First-principles data

With r2SCAN+rVV10, we obtain for NiMnO3 (P212121) a conventional cell volume of 179.6 Å³ and a number of formula units Z of 4.